Computed values

With DFT-r2SCAN, we obtain for monoclinic Ca5Mg in C2/m, #12 an energy above hull of 29 meV/atom, a cohesive energy of 2.02 eV/atom and a density of 1.58 g/cm³. Calculations on trigonal CeMgInBr6 in P-31c, #163 with DFT-HSE06 yield a sizes of the largest moments within atomic spheres (Ce) of 0.99 μB. Calculations on monoclinic Sr2AgBiS4 in P2/m, #10 with r2SCAN shifted to the HSE06 gap + spin-orbit coupling yield a refractive index at long wavelengths of 2.68, an electronic permittivity of 7.20, a refractive index at 589 nm of 3.01, a birefringence at long wavelengths of 0.192, a birefringence at 589 nm of 0.324 and an onset of direct absorption at 1 per μm of 1.64 eV. Calculations on the H_i–V_F center in cubic calcium fluoride in Fm-3m, #225 with DFT-r2SCAN yield a binding energy (positive if they attract) (v_F(+1) + H_i(+1) → v_F–H_i(+2)) of -0.29 eV. Calculations on rhombohedral K2Ge(OH)6 in R-3, #148 with DFT-r2SCAN yield a field gradient Vzz (K) of -0.58 ×10²¹ V/m², a field gradient's asymmetry (K) of 0.00, a quadrupole coupling size (K) of 0.849 MHz, a highest NQR line (K) of 0.425 MHz, a field gradient Vzz (Ge) of -1.24 ×10²¹ V/m² and a field gradient's asymmetry (Ge) of 0.00. Calculations on C14 TaCo2 in P6_3/mmc, #194 with r2SCAN + spin-orbit coupling yield an orbital moments (spins along c, Ta) of -0.012 μB and an orbital moments (spins along a, Ta) of -0.007 μB. Calculations on amorphous Sn5Se95 with r2SCAN+rVV10 (remark: a learned potential made the glass) yield an electronic dielectric constant of 7.84 and a static dielectric constant of 10.7. With r2SCAN+U, we obtain for the (010) surface of ZrVO4 in P2/c (ending in 2 O over Zr) a moment within spheres of topmost atoms (V) of 0.72 μB. Calculations on monoclinic ScPdP in P2_1/m, #11 with DFT-r2SCAN yield a resistivity times mean free path along worst axis of 182 ×10⁻¹⁶ Ω m². Calculations on orthorhombic BaBiO(BO3) in Pnma, #62 (T/K = 300) with DFT-r2SCAN yield a median free path (heat carriers) of 24 nm, a median speed (heat carriers) of 1.9 km/s and a median lifetime (heat carriers) of 11 ps. Calculations on Hf4SnC2As in P-6m2 with MACE-MPA-0 (machine-learned potential) yield a lowest optical phonon at the zone centre (negative if imaginary) of 59.03 cm⁻¹. With r2SCAN+U, we obtain for Ba2Ni2ClF7 in P21/m (at 300 K) a frequency below which heat is carried in 100 nm grains (50%) of 51 cm-1 and a frequency below which heat is carried in 100 nm grains (90%) of 217 cm-1. Calculations on tetragonal CsRbHg2Bi2 in P4mm, #99 with DFT-PBEsol yield a theoretical band gap of 0.00 eV. With SevenNet-0 (machine-learned potential), we obtain for monoclinic GaAlBAs3 in Cm, #8 a formation energy of -0.16 eV/atom. With DFT-r2SCAN, we obtain for orthorhombic LiCe2GaS5 in Cmc2_1, #36 an electrons per atom (filled shells, Ce 5d) of 1.7, an electrons per atom (filled shells, Ce 4f) of 1.2, a band centre from the valence band top (filled shells, Ce 4f) of -0.31 eV, an electrons per atom (filled shells, Ga 4s) of 0.9, a band centre from the valence band top (filled shells, Ga 4s) of -8.75 eV and an electrons per atom (filled shells, Ga 4p) of 1.7. With DFT-r2SCAN, we obtain for Cl_Br in monoclinic K2CoF2Br2 in C2/m, #12 (12.5% Cl-doped) a net spin moment of the cell of 12 μB and a largest spin moment on one atom of 2.675 μB. With WC, we obtain for the orthorhombic Mg4La2PtPd (010) surface in Amm2, #38 (film 10.7 angstroms in thickness) (remark: doubtful: it includes the strain energy of another functional's geometry) a surface energy of 1.18 J/m2. With DFT-r2SCAN, we obtain for hexagonal VWPd6 in P-6m2, #187 an interband ε2 (3 eV) of 21 and an interband ε2 (5 eV) of 6.6. Calculations on tetragonal Hf3Ni4Bi2Sb2 in I-42m, #121 with DFT-r2SCAN yield a mean Bader charge (Hf) of 1.59 e, a mean Bader charge (Ni) of -0.78 e, a mean Bader charge (Bi) of -0.44 e and a mean Bader charge (Sb) of -0.39 e. With DFT-HSE06, we obtain for orthorhombic Sn2Sb2Se5 in Pnma, #62 a theoretical least direct gap of 1.09 eV, a density of 5.64 g/cm³ and an energy above competing phases of 21 meV/atom. Calculations on monoclinic Sr3In4Ga2 in C2/m, #12 with DFT-r2SCAN yield an elastic constant (C44) of 29.3 GPa, an elastic constant (C55) of 20.0 GPa, an elastic constant (C66) of 34.0 GPa, an elastic constant (C15) of 0.3 GPa, an elastic constant (C25) of -4.4 GPa and an elastic constant (C35) of -11.3 GPa. With DFT-r2SCAN, we obtain for orthorhombic Hf2AgN in Cmcm, #63 a bulk modulus of 160 GPa. Experimentally, Ag on ZnSe has a Schottky barrier for electrons of 1.21 eV (300 K, n-type). With r2SCAN+rVV10 with HSE06 band edges, we obtain for an Ag(110)/ZnSe(110) Schottky contact (remark: this method failed a lab check: a barrier's change between two metals on one substrate) an electron barrier of 1.03 eV and a hole barrier of 1.31 eV. With DFT-r2SCAN, we obtain for tetragonal LaNiBN in P4/nmm, #129 an electrons per atom (filled shells, La 5d) of 1.8, a band centre from the Fermi level (filled shells, La 5d) of -3.42 eV, an electrons per atom (filled shells, La 4f) of 0.2, a band centre from the Fermi level (filled shells, La 4f) of -2.90 eV, an electrons per atom (filled shells, Ni 3d) of 8.8 and a band centre from the Fermi level (filled shells, Ni 3d) of -2.50 eV.